Computed values

WNbSi3C5 (P3m1) was studied in PBEsol+DMFT, where its electronic specific-heat coefficient γ equals 5.46 mJ/(mol K²).
orthorhombic NiCoFe$_2$Ge$_8$ (Immm) ((010)-plane biaxial strain: -1.6%) was studied in PBEsol+DMFT, where its electronic specific-heat coefficient γ equals 22.24 mJ/(mol K²).
A film, in (110) orientation, of In$_4$Ti$_5$ (thickness ~7 Å, Pb replacing the outermost In atoms) was studied in PBEsol+DMFT, where its electronic specific-heat coefficient γ equals 31.671 mJ/(mol K²).
Na3RhO4 (I4/mmm) was studied in PBEsol+DMFT, where its electronic specific-heat coefficient γ equals 21.224 mJ/(mol K²).
Within PBEsol+DMFT, NiLiAs (F-43m) is found to have an electronic specific-heat coefficient γ of 4.947 mJ/(mol K²).
tetragonal AuTi$_3$ (P4/mmm) (under biaxial strain of +2% in the (001) plane, other dimensions fixed) was studied in PBEsol+DMFT, where its electronic specific-heat coefficient γ equals 13.560 mJ/(mol K²).
Within PBEsol+DMFT, hexagonal CoPt$_2$TiGe$_2$ (P$\bar{6}$m2) is found to have an electronic specific-heat coefficient γ of 23.502 mJ/(mol K²).
Within PBEsol+DMFT, tetragonal Rh$_4$Cr (I4/m) ((001)-plane biaxial strain: -2%) is found to have an electronic specific-heat coefficient γ of 34.155 mJ/(mol K²).
Within PBEsol+DMFT, tetragonal CuPd$_2$Sc$_3$ (P4/mmm) is found to have an electronic specific-heat coefficient γ of 8.778 mJ/(mol K²).
Within PBEsol+DMFT, tetragonal TiHfGe (P4/nmm) ((110)-plane biaxial strain: +3%) is found to have an electronic specific-heat coefficient γ of 6.765 mJ/(mol K²).
Within PBEsol+DMFT, ZrTiZn (I4mm) is found to have an electronic specific-heat coefficient γ of 9.237 mJ/(mol K²).
Within PBEsol+DMFT, orthorhombic Ni$_5$Hf (Cmmm) is found to have an electronic specific-heat coefficient γ of 17.004 mJ/(mol K²).
monoclinic SnPd$_5$ (C2/m) was studied in PBEsol+DMFT, where its electronic specific-heat coefficient γ equals 5.520 mJ/(mol K²).
Within PBEsol+DMFT, monoclinic AlV (P2$_1$/m) is found to have an electronic specific-heat coefficient γ of 5.084 mJ/(mol K²).
Within PBEsol+DMFT, trigonal Pb$_2$AlCo$_2$ (P$\bar{3}$m1) is found to have an electronic specific-heat coefficient γ of 16.525 mJ/(mol K²).
tetragonal Fe$_2$BaPAs (I4mm) (uniaxially strained by -0.75% along [100]) was studied in PBEsol+DMFT, where its electronic specific-heat coefficient γ equals 9.660 mJ/(mol K²).
Within PBEsol+DMFT, trigonal VTiS$_2$ (P$\bar{3}$1m) is found to have an electronic specific-heat coefficient γ of 10.004 mJ/(mol K²).
Within PBEsol+DMFT, Fe (Fm-3m) is found to have an electronic specific-heat coefficient γ of 7.403 mJ/(mol K²). Experiment gives Fe (α, Im-3m) a Sommerfeld coefficient of 5.02 mJ/(mol K²) (low-temperature heat capacity).
orthorhombic AuNb$_4$ (Fmmm) was studied in PBEsol+DMFT, where its electronic specific-heat coefficient γ equals 12.275 mJ/(mol K²).
trigonal Ga$_3$CuNi$_2$ (P$\bar{3}$m1) (lattice fixed to that of Ni$_2$CuAl$_3$) was studied in PBEsol+DMFT, where its electronic specific-heat coefficient γ equals 4.572 mJ/(mol K²).
Within PBEsol+DMFT, D022 NbAl3 (I4/mmm) is found to have an electronic specific-heat coefficient γ of 1.528 mJ/(mol K²).
A film, in (0001) orientation, of Co$_2$Ir$_2$Ru (about 10 Å thick, orientation given in the ordered crystal's axes, with silver in place of the outermost iridium) was studied in PBEsol+DMFT, where its electronic specific-heat coefficient γ equals 36.870 mJ/(mol K²).
MoN (Pm-3m) was studied in PBEsol+DMFT, where its electronic specific-heat coefficient γ equals 2.204 mJ/(mol K²).
orthorhombic Cd$_2$Fe (Cmcm) (lattice fixed to that of FeZn$_2$) was studied in PBEsol+DMFT, where its electronic specific-heat coefficient γ equals 43.29 mJ/(mol K²).